[r2SCAN meta-GGA] NaCaBe2B2O6F (#9) (remark: signs depend on the cell's orientation): electronic part of the linear electro-optic coefficient r42 = -0.17 pm/V, electronic part of the linear electro-optic coefficient r13 = 0.14 pm/V, electronic part of the linear electro-optic coefficient r11 = -0.22 pm/V, electronic part of the linear electro-optic coefficient r23 = -0.15 pm/V, electronic part of the linear electro-optic coefficient r62 = -0.09 pm/V, electronic part of the linear electro-optic coefficient r51 = 0.16 pm/V